Simulation summary

Within r2SCAN+rVV10 and r2SCAN, rhombohedral arsenic selenide (As2Se3) [R-3m, no. 166] is found to have an average high-frequency dielectric constant ε∞ of 27.82. Measurements on As2Se3 (phase not stated) find an electronic permittivity of 10.5 (along a, 300 K).